Simulation summary

Ca3Pb (space group Pm-3m) by r²SCAN → Pb 6s orbital occupancy per atom 1.8, occupied Pb 6s band centre relative to E_F -8.01 eV, Pb 6p orbital occupancy per atom 4.5, occupied Pb 6p band centre relative to E_F -1.19 eV
MnSeO₃ (space group No. 14) by r2SCAN+U → Mn 3d orbital occupancy per atom 5.2, Mn 3d-band center vs. VBM (occupied states) -2.13 eV, Se 4p orbital occupancy per atom 2.1, Se 4p-band center vs. VBM (occupied states) -5.65 eV, O 2p orbital occupancy per atom 5.0, O 2p-band center vs. VBM (occupied states) -3.66 eV
TiTaMoRu intermetallic (space group No. 216) by r²SCAN → Ti 3d orbital occupancy per atom 2.8, occupied Ti 3d band centre relative to E_F -1.82 eV, Ta 5d orbital occupancy per atom 3.9, occupied Ta 5d band centre relative to E_F -2.46 eV, Mo 4d orbital occupancy per atom 5.5, occupied Mo 4d band centre relative to E_F -1.85 eV
Mg₆Zn₅Sn intermetallic (space group No. 71) by r²SCAN → Zn 3d orbital occupancy per atom 10, occupied Zn 3d band centre relative to E_F -7.59 eV, Sn 5s orbital occupancy per atom 1.8, occupied Sn 5s band centre relative to E_F -7.62 eV, Sn 5p orbital occupancy per atom 4.1, occupied Sn 5p band centre relative to E_F -3.12 eV
Sr3Cu2Au4 (space group C2/m) by r²SCAN → Cu 3d orbital occupancy per atom 9.9, occupied Cu 3d band centre relative to E_F -2.60 eV, Au 5d orbital occupancy per atom 9.8, occupied Au 5d band centre relative to E_F -4.73 eV
barium iron tin oxide Ba₃Fe₂SnO₉ (space group No. 164) by r2SCAN+U → Ba 5p orbital occupancy per atom 5.9, occupied Ba 5p band centre relative to E_F -9.98 eV, Fe 3d orbital occupancy per atom 5.6, occupied Fe 3d band centre relative to E_F -5.69 eV, Sn 5s orbital occupancy per atom 0.6, occupied Sn 5s band centre relative to E_F -6.81 eV
V4CrFe (space group C2/m) by r²SCAN → V 3d orbital occupancy per atom 3.9, occupied V 3d band centre relative to E_F -1.72 eV, Cr 3d orbital occupancy per atom 5.3, occupied Cr 3d band centre relative to E_F -1.69 eV, Fe 3d orbital occupancy per atom 6.9, occupied Fe 3d band centre relative to E_F -2.36 eV
Ba₃Au₄Ga₄ intermetallic (space group No. 71) by r²SCAN → Ga 4p orbital occupancy per atom 2.5, occupied Ga 4p band centre relative to E_F -2.49 eV